DFT results

We ran r²SCAN on orthorhombic Y2O2Te (space group Fddd) (temperature: 600 K) and found that its lattice thermal conductivity (a) is 2.7 W/(m K), its lattice thermal conductivity (b) is 2.0 W/(m K) and its lattice thermal conductivity (c) is 2.7 W/(m K). We ran r²SCAN+U on orthorhombic AuNiCuO4 (space group Imma) (temperature: 300 K) (remark: metallic, and in good metals electrons carry most of the heat; the lattice part leaves out scattering by electrons, so may be too high) and found that its lattice thermal conductivity is 7.6 W/(m K), its isotopically pure lattice thermal conductivity is 7.6 W/(m K), its lattice thermal conductivity in 100 nm grains is 4.7 W/(m K), its lattice thermal diffusivity is 2.5 mm²/s, its isochoric heat capacity is 3.04 MJ/(m³ K) and its heat capacity weighted anharmonic linewidth percent of frequency is 3.1. When hexagonal BaBr2 (space group P-62m) (at 300 K) is calculated with r²SCAN+rVV10, the lattice thermal conductivity (a) is 0.54 W/(m K), the lattice thermal conductivity (b) is 0.54 W/(m K) and the lattice thermal conductivity (c) is 0.71 W/(m K). When monoclinic UBaTe4 (space group C2/m) (temperature: 300 K) is calculated with r²SCAN+rVV10 (remark: metallic, and in good metals electrons carry most of the heat; the lattice part leaves out scattering by electrons, so may be too high), the lattice thermal conductivity is 1.2 W/(m K), the isotopically pure lattice thermal conductivity is 1.2 W/(m K), the lattice thermal conductivity in 100 nm grains is 0.99 W/(m K), the lattice thermal diffusivity is 1.0 mm²/s, the isochoric heat capacity is 1.18 MJ/(m³ K) and the heat capacity weighted anharmonic linewidth percent of frequency is 1.8. When tetragonal Ba5Sb2O2 (space group P4/mmm) (temperature: 300 K) is calculated with r²SCAN+rVV10, the lattice thermal conductivity (a) is 1.1 W/(m K), the lattice thermal conductivity (b) is 1.1 W/(m K) and the lattice thermal conductivity (c) is 0.91 W/(m K). We ran r²SCAN on LiNbO2 (space group P63/mmc) (at 300 K) and found that its lattice thermal conductivity (a) is 28 W/(m K), its lattice thermal conductivity (b) is 28 W/(m K) and its lattice thermal conductivity (c) is 5.3 W/(m K). When rhombohedral SmOF (space group R-3m) (temperature: 300 K) is calculated with r²SCAN, the lattice thermal conductivity is 7.6 W/(m K), the isotopically pure lattice thermal conductivity is 7.7 W/(m K), the lattice thermal conductivity in 100 nm grains is 5.0 W/(m K), the lattice thermal diffusivity is 3.1 mm²/s, the isochoric heat capacity is 2.46 MJ/(m³ K) and the heat capacity weighted anharmonic linewidth percent of frequency is 2.3. When monoclinic YCN2F (space group P2_1/m) (temperature: 600 K) is calculated with r²SCAN, the lattice thermal conductivity is 3.2 W/(m K), the isotopically pure lattice thermal conductivity is 3.2 W/(m K), the lattice thermal conductivity in 100 nm grains is 2.8 W/(m K), the lattice thermal diffusivity is 1.1 mm²/s, the isochoric heat capacity is 2.92 MJ/(m³ K) and the heat capacity weighted anharmonic linewidth percent of frequency is 5.3. We ran r²SCAN on tetragonal PdSe (space group P4_2/m) (temperature: 300 K) and found that its lattice thermal conductivity (a) is 10 W/(m K), its lattice thermal conductivity (b) is 10 W/(m K) and its lattice thermal conductivity (c) is 7.5 W/(m K). When orthorhombic In2CaSe4 (space group Cccm) (temperature: 300 K) is calculated with r²SCAN+rVV10, the lattice thermal conductivity (a) is 1.9 W/(m K), the lattice thermal conductivity (b) is 0.92 W/(m K) and the lattice thermal conductivity (c) is 0.89 W/(m K). We ran r²SCAN on AgSnTeO6 (space group C2/c) (at 600 K) and found that its lattice thermal conductivity is 3.4 W/(m K), its isotopically pure lattice thermal conductivity is 3.4 W/(m K), its lattice thermal conductivity in 100 nm grains is 2.7 W/(m K), its lattice thermal diffusivity is 1.2 mm²/s, its isochoric heat capacity is 2.94 MJ/(m³ K) and its heat capacity weighted anharmonic linewidth percent of frequency is 2.4. When half-Heusler PdYSb (space group F-43m) (temperature: 600 K) is calculated with r²SCAN, the lattice thermal conductivity is 3.3 W/(m K), the isotopically pure lattice thermal conductivity is 3.3 W/(m K), the lattice thermal conductivity in 100 nm grains is 2.5 W/(m K), the lattice thermal diffusivity is 1.9 mm²/s, the isochoric heat capacity is 1.73 MJ/(m³ K) and the heat capacity weighted anharmonic linewidth percent of frequency is 1.5.